At the AMSET without the carriers' screening of phonons (r²SCAN's bands fitted to HSE06's, with spin-orbit coupling) level, NaCu7Ti2Se8 (space group F-43m, no. 216) (temperature: 300, bands: hse06, carriers: electrons, doping: 19) shows an electron mobility at 300 K (AMSET) of 2 cm²/Vs, an AMSET electron mobility along the second-best axis at 300 K of 2 cm²/Vs, a fraction of electron scattering due to polar phonons in the pure crystal at 300 K of 74 %, an electron POP scattering rate at 300 K (undoped crystal) of 96.8 per ps, an AMSET carrier mobility at an n-type doping level of 10¹⁹ cm⁻³ and T = 300 K of 1 cm²/Vs and an AMSET n-type conductivity at 300 K for n = 10¹⁹ cm⁻³ of 2 S/cm.